Sc2In3 (space group Fdd2) | r²SCAN | wavelength of the reflectance dip: 400 nm | reflectivity at the bottom of the spectral dip: 46 %
sodium bismuth indium selenide (Na2BiInSe4) (space group P2/m, monoclinic) | SevenNet-0 (machine-learned potential) | frequency of the lowest Γ-point optical mode (negative values denote imaginary frequencies): 44.28 cm-1
FeNiB2 (space group P21/m), (010) surface, 9.0 Å film | r²SCAN (remark: doubtful: it includes the strain energy of another functional's geometry) | γ_surf: 2.75 J/m^2
barium arsenate (Ba3(AsO4)2) (space group R-3m, rhombohedral) | AMSET (on r2SCAN's bands) | μ_n in the cell: 16.2 cm2/V·s | hole drift mobility in the PV cell: 0.6 cm2/V·s